First-principles data

Compound & Space group & Theory & Reflectivity at 450 nm [%] & Reflectivity at 550 nm [%] & Reflectivity at 633 nm [%] & Reflectivity at 650 nm [%] \\
\hline
Sr2Rh2Al3 intermetallic & C2/m & r2SCAN & 44 & 48 & 47 & 48 \\
CrNi9Zn2 intermetallic & P4/mmm & r2SCAN & 62 & 70 & 73 & 73 \\
La2Pt4In3Si & P-4m2 & r2SCAN & 43 & 49 & 55 & 56 \\
Nb4ZnGa & P4/mcc & r2SCAN & 55 & 56 & 58 & 58 \\
Zr2Ga intermetallic & I4/mcm & r2SCAN & 50 & 47 & 49 & 50 \\
SrNi2Ga2 & Fddd & r2SCAN & 49 & 49 & 57 & 58 \\
FePd intermetallic & Pmma & r2SCAN & 54 & 58 & 60 & 60 \\
Fe5Ni2Ir & I4/mmm & r2SCAN & 51 & 56 & 57 & 57 \\
La3NiIn11 intermetallic & P4/mmm & r2SCAN & 66 & 70 & 70 & 70 \\
LaPt2Sb2 & P4/nmm & r2SCAN & 47 & 51 & 50 & 50 \\
BaMgAuAl2 intermetallic & Imm2 & r2SCAN & 57 & 61 & 59 & 58 \\
Zr6C2N & P-31m & r2SCAN & 37 & 39 & 46 & 47 \\
LaMg2Al10 intermetallic & Fmmm & r2SCAN & 80 & 82 & 82 & 82 \\
Hf2Ni2Sn intermetallic & P42/mnm & r2SCAN & 52 & 54 & 56 & 56 \\
TiMo3B4 & Amm2 & r2SCAN & 48 & 54 & 56 & 56 \\
NiAl2 intermetallic & I4/mcm & r2SCAN & 47 & 56 & 71 & 72 \\
Ca2Pt2Cu intermetallic & C2/c & r2SCAN & 45 & 44 & 46 & 46 \\
ScCoPtSn & F-43m & r2SCAN & 43 & 58 & 58 & 57 \\
Cu2SiTe4 & P-42m & r2SCAN+rVV10 & 25 & 18 & 18 & 19 \\
Ti2MoAl2 intermetallic & C2/m & r2SCAN & 54 & 57 & 57 & 57 \\
Pd2Au4Bi3 intermetallic & C2/m & r2SCAN & 61 & 60 & 57 & 57 \\
Ba3Ge2Sb2 & Immm & r2SCAN+rVV10 & 37 & 34 & 34 & 35 \\
Ac2AgO4 (actinium silver oxide) & I4/mmm & r2SCAN & 9 & 6 & 9 & 11 \\
Y2AuSn intermetallic & Amm2 & r2SCAN & 40 & 49 & 52 & 52 \\
Yb5Pb3 intermetallic & P63/mcm & r2SCAN & 47 & 47 & 45 & 46 \\
SrHfPt & P4/nmm & r2SCAN & 30 & 48 & 50 & 49 \\
La6CO2N3 & C2/m & r2SCAN & 18 & 19 & 16 & 16 \\
BaScCr2O8 (barium scandium chromium oxide) & P-3m1 & r2SCAN+U & 18 & 14 & 13 & 13 \\
Ti8CuAg3 intermetallic & P4/mmm & r2SCAN & 59 & 61 & 60 & 61 \\
PtInTe (platinum indium telluride) & Pca21 & r2SCAN & 49 & 50 & 44 & 44 \\
Sr3Fe2GaO9 (strontium iron gallium oxide) & P-3m1 & r2SCAN+U & 26 & 19 & 21 & 21 \\
Ag8In2Ga intermetallic & C2/m & r2SCAN & 70 & 75 & 77 & 77 \\